DFT results

formula & symmetry & functional & result & expt. \\
\hline
BaSbO2I & Cmcm & r2SCAN+rVV10 & number of electrons in occupied 5p states per Ba atom 5.9; centroid of the occupied Ba 5p PDOS (E$_{VBM}$ = 0) -11.68 eV; number of electrons in occupied 5s states per Sb atom 1.5; centroid of the occupied Sb 5s PDOS (E$_{VBM}$ = 0) -6.51 eV; number of electrons in occupied 5p states per Sb atom 1.6; centroid of the occupied Sb 5p PDOS (E$_{VBM}$ = 0) -3.62 eV & - \\
Y2MgIrO6 & R3 & r²SCAN & hull distance 95 meV per atom; cohesive energy per atom 6.15 eV/atom; crystallographic density D$_{x}$ 6.84 g/cm³; formation energy E$_{f}$ calculated with spin–orbit coupling (SOC) -2.750 eV/atom; E$_{coh}$ with spin-orbit coupling 6.08 eV/atom & - \\
Fe2(SeO3)3 & P63/m & r2SCAN0 & formation energy -1.24 eV/atom & Fe2(SeO3)3 (phase not stated): formation enthalpy = -1.2631 eV/atom (298 K) \\
Ca2Ag5Zn2Al & P4/mbm & r²SCAN & ρλ figure of merit along the worst transport axis 21.6 ×10⁻¹⁶ Ω m² & - \\